Computed values

rhombohedral B2MgO6Sn [No. 148] was studied in DFT-r2SCAN, where its average electron effective mass equals 0.72 m_0.

Within DFT-r2SCAN, orthorhombic NiPdSi2 [No. 26] is found to have a shear modulus of 77 GPa and a Young's modulus of elasticity of 201 GPa.

Within HSE06 + SOC, wurtz-stannite CdCu2Se4Si is found to have an undoped thermopower at 900 K with ∇T along a of -549 uV/K, an intrinsic Seebeck coefficient along the b axis at 900 K of -700 uV/K and an intrinsic Seebeck coefficient along the c axis at 900 K of -701 uV/K.

monoclinic Ge5SiSn4 [No. 8] was studied in PET-OMat-S (machine-learned potential), where its enthalpy of formation equals 0.06 eV per atom.

Within r2SCAN+rVV10, rhombohedral Ca2RhSi [No. 160] is found to have a reflectivity at 450 nm of 47 %, a reflectivity at 550 nm of 55 %, a reflectivity at 633 nm of 66 % and a reflectivity at 650 nm of 64 %.

The complex formed by a substitutional Mg impurity at the Zr site and a substitutional Nb impurity at the Zr site (MgZr–NbZr) in monoclinic zirconium oxide [No. 14] was studied in DFT-r2SCAN, where its lowest energy found relative to the nearest-neighbour configuration for defects 4.56 Å apart in charge state -1 equals 0.24 eV.

thortveitite-type zinc pyrovanadate(0 1 0) (Zn termination above 2 O) was studied in DFT-r2SCAN, where its outward relaxation of surface Zn atoms relative to the slab center equals -0.33 Å.

orthorhombic Au3Ca4Ge [No. 25] was studied in DFT-r2SCAN, where its enthalpy of formation equals -0.79 eV per atom.